Calculated properties

With harmonic phonons in HSE06 (with PBEsol+U's Born charges), we obtain for Y3VO6 (space group R-3) a 1D u_rms (O, 298 K, HSE06) of 0.078 Å and a HSE06 oxygen phonon band center of 406 cm-1.